Simulation summary

half-Heusler CoNbSb, (1 1 0) face by r²SCAN → E$_{surf}$ 1.1 J m-2
W$_3$TiP$_4$ (P-6m2), (30-31) face by r²SCAN → E$_{surf}$ 2.3 J m-2
PtSc$_4$Ge$_3$ (Pmm2), (1 1 1) face by r²SCAN → E$_{surf}$ 1.1 J m-2
ScMnCoSi2 (P4/nmm), (103) surface by r²SCAN → E$_{surf}$ 1.7 J m-2